Calculated properties

Crystal; Space group; Theory; Average volume per atom [A^3/atom]
hexagonal Ge₄Ir₆Y; #187; DFT-r2SCAN; 15.7